Simulation summary

formula, symmetry, method, unit-cell volume [Å³], number of formula units Z, volume per atom [Å³]
Ni3AgInBi, P-6m2, PET-OMat-S (machine-learned potential), 100.4, 1, 16.73